First-principles data

When GaNi6Nb (P-6m2) is calculated with r2SCAN meta-GGA, the reflectance (450 nm) is 60 %, the reflectance (550 nm) is 61 %, the reflectance (633 nm) is 63 % and the reflectance (650 nm) is 64 %.
We ran OFR2 on Al4Ir3Pt (Im-3m) and found that its volume is 13.6 Å³/atom.
We ran r2SCAN meta-GGA on calcium scandate (Fd-3m) and found that its bulk modulus is 145 GPa.
We ran r2SCAN with spin–orbit coupling on holes in KC6O3NH2Cl2 (P-1) and found that its highest power factor over relaxation time (300 K) is 7.5 ×10¹⁰ W/(m K² s), its highest power factor over relaxation time (600 K) is 12 ×10¹⁰ W/(m K² s) and its highest power factor over relaxation time (900 K) is 13 ×10¹⁰ W/(m K² s).
We ran EAM (force field) on Au3Ag2 (C2/m) (+2.4% biaxial strain in the (001) plane, other dimensions held) and found that its energy relative to the unstrained cell is 16.19 meV/atom and its mean in-plane stress, positive in tension is 5.876 GPa.
We ran r2SCAN meta-GGA on Cu2BaSe2 (P-3m1) and found that its nearest neighbours (Cu–Se) is 2.51 Å and its nearest neighbours (Ba–Se) is 3.22 Å.
We ran r2SCAN meta-GGA on the (101) facet of MgCa3Sr4 (P4/mmm) (top layer half a plane of Mg, then Sr) and found that its tensile surface stress averaged over directions is 0.3 N/m.
When NiMgP2O7 (C2) is calculated with r2SCAN+U, the energy of formation is -2.48 eV/atom.
We ran DFT (PBEsol) on LaCuSnS3 (Ama2) and found that its density is 5.070 g/cm³, its mean distance to the nearest neighbour is 2.465 Å, its lattice constant a is 10.78 Å, its lattice constant b is 12.56 Å, its lattice constant c is 4.036 Å and its mean distance from the La site to its 6 nearest neighbours is 2.846 Å.
We ran r2SCAN meta-GGA on Ta3Zr2Si4 (P21/c) and found that its bulk modulus is 189 GPa.
We ran HSE06, with r2SCAN's spin-orbit correction on Bi2Sr5Te2Se6 (P-3m1) and found that its theoretical band gap in the cell is 0.43 eV.
We ran r2SCAN+U on CrZnBiO5 (P21/c) and found that its quadrupole coupling size (Zn) is 12.6 MHz, its highest NQR line (Zn) is 3.40 MHz, its field gradient Vzz (Cr) is -8.67 ×10²¹ V/m², its field gradient's asymmetry (Cr) is 0.19, its quadrupole coupling size (Cr) is 31.5 MHz and its highest NQR line (Cr) is 15.8 MHz.
When RuNiSr2O6 (Fm-3m) is calculated with r2SCAN+U, the elastic constant (C11) is 243 GPa, the elastic constant (C12) is 110 GPa and the elastic constant (C44) is 78.7 GPa.
When the (001) surface of CrBr2 (P42/mnm) (3.7 Å film) is calculated with r2SCAN meta-GGA, the mean distance to the nearest neighbour is 2.531 Å, the distance between the film's outermost nuclei is 1.591 Å and the shortest distance between two atoms is 2.531 Å.
We ran r2SCAN+D3(BJ) on InSbS3 (Pmn21) (remark: without LO-TO splitting) and found that its top optical phonon is 349 cm-1.
When RhPbAg2F8 (P2/m) is calculated with r2SCAN meta-GGA, the volume is 14.4 Å³/atom.